DFT results

When Sc2Se3 in R-3c is calculated with r2SCAN+rVV10, the total magnetic moment per atom is 0.0 Bohr magnetons per atom.